U3O8(OH)2 (space group P-1, No. 2) by HSE => calculated least direct gap 4.08 eV
SrHf(AsO4)2 (space group C2/m) by r²SCAN => calculated least direct gap 4.63 eV, calculated band gap with spin-orbit coupling 4.63 eV
FePaSi2O8 (space group I-4m2, No. 119) by HSE => calculated least direct gap 3.44 eV, calculated band gap with spin-orbit coupling 3.32 eV
CeWO4Cl (space group Pc), on the r2SCAN+U structure by r²SCAN0 => calculated least direct gap 4.08 eV